First-principles data

| Formula | Space group | Theory | Result | observed |
|---|---|---|---|---|
| TaMgBaN$_{3}$ | #63 | HSE06 | clamped-ion dielectric permittivity ε(∞) 6.06; RI 2.46; double refraction 0.216; electronic zero-frequency reflectivity R(0) 0.178; α$_{e}$ 13.2 Å³ per formula unit | - |
| ilmenite-type MnNiO$_{3}$ | - | PBEsol+U | clamped-ion dielectric permittivity ε(∞) 7.41; ε$_{ion}$ 5.49; RI 2.72; double refraction 0.167; electronic zero-frequency reflectivity R(0) 0.214; α$_{e}$ 7.73 Å³ per formula unit | - |
| W2MoTe4Se2 | P3m1 | r²SCAN and r²SCAN+rVV10 | clamped-ion dielectric permittivity ε(∞) 13.4; ε$_{ion}$ 0.65; RI 3.66; double refraction 1.554; electronic zero-frequency reflectivity R(0) 0.326; α$_{e}$ 42.6 Å³ per formula unit | - |
| LiH$_{4}$IO$_{6}$·H$_{2}$O | #2 | HSE06 | clamped-ion dielectric permittivity ε(∞) 2.67; RI 1.64; double refraction 0.081; electronic zero-frequency reflectivity R(0) 0.058; α$_{e}$ 11.2 Å³ per formula unit | - |
| xenotime-type ScPO$_{4}$ | - | HSE06 | clamped-ion dielectric permittivity ε(∞) 3.34; RI 1.83; double refraction 0.117; electronic zero-frequency reflectivity R(0) 0.086; α$_{e}$ 6.58 Å³ per formula unit | - |
| ZnTlAsO$_{4}$ | #4 | r2SCAN | clamped-ion dielectric permittivity ε(∞) 3.54; ε$_{ion}$ 9.26; RI 1.88; double refraction 0.007; electronic zero-frequency reflectivity R(0) 0.094; α$_{e}$ 12.3 Å³ per formula unit | - |
| CrMn$_{2}$SrF$_{8}$ | #65 | HSE06 | clamped-ion dielectric permittivity ε(∞) 2.19; RI 1.48; double refraction 0.039; electronic zero-frequency reflectivity R(0) 0.037; α$_{e}$ 11.9 Å³ per formula unit | - |
| C$_{4}$H$_{12}$AgNS$_{5}$ | #9 | HSE06 | clamped-ion dielectric permittivity ε(∞) 3.32; RI 1.82; double refraction 0.226; electronic zero-frequency reflectivity R(0) 0.085; α$_{e}$ 29.3 Å³ per formula unit | - |
| Ag2NiF4 | Pbam | r²SCAN+U and HSE06 | clamped-ion dielectric permittivity ε(∞) 3.00; ε$_{ion}$ 5.39; RI 1.73; double refraction 0.015; electronic zero-frequency reflectivity R(0) 0.072; α$_{e}$ 8.62 Å³ per formula unit | - |
| RbGeB$_{3}$O$_{7}$ | #33 | HSE06 | clamped-ion dielectric permittivity ε(∞) 2.41; RI 1.55; double refraction 0.037; electronic zero-frequency reflectivity R(0) 0.047; α$_{e}$ 11.9 Å³ per formula unit | - |
| CaTi$_{2}$O$_{10}$P$_{2}$ | #43 | HSE06 | clamped-ion dielectric permittivity ε(∞) 3.57; RI 1.89; double refraction 0.185; electronic zero-frequency reflectivity R(0) 0.095; α$_{e}$ 18.8 Å³ per formula unit | - |
| orthorhombic CuGeO$_{3}$ | - | r²SCAN+rVV10 and HSE06 | clamped-ion dielectric permittivity ε(∞) 3.49; ε$_{ion}$ 3.34; RI 1.87; double refraction 0.148; electronic zero-frequency reflectivity R(0) 0.092; α$_{e}$ 6.33 Å³ per formula unit | electronic permittivity = 3 (along y, axis labelled y in source) |
| TaMn$_{2}$Sr$_{3}$O$_{9}$ | #164 | HSE06 | clamped-ion dielectric permittivity ε(∞) 7.44; RI 2.73; double refraction 0.075; electronic zero-frequency reflectivity R(0) 0.215; α$_{e}$ 29.3 Å³ per formula unit | - |
| SrSc2O4 | Cmcm | HSE06 | clamped-ion dielectric permittivity ε(∞) 3.92; RI 1.98; double refraction 0.036; electronic zero-frequency reflectivity R(0) 0.108; α$_{e}$ 10.4 Å³ per formula unit | - |
| Bi$_{2}$Ca$_{2}$Ba$_{2}$S | #139 | r²SCAN and r²SCAN+rVV10 | clamped-ion dielectric permittivity ε(∞) 9.41; ε$_{ion}$ 14.4; RI 3.07; double refraction 0.230; electronic zero-frequency reflectivity R(0) 0.258; α$_{e}$ 44.3 Å³ per formula unit | - |
| CrMgBaF$_{7}$ | #14 | r²SCAN+U and HSE06 | clamped-ion dielectric permittivity ε(∞) 2.31; ε$_{ion}$ 5.42; RI 1.52; double refraction 0.014; electronic zero-frequency reflectivity R(0) 0.043; α$_{e}$ 9.36 Å³ per formula unit | - |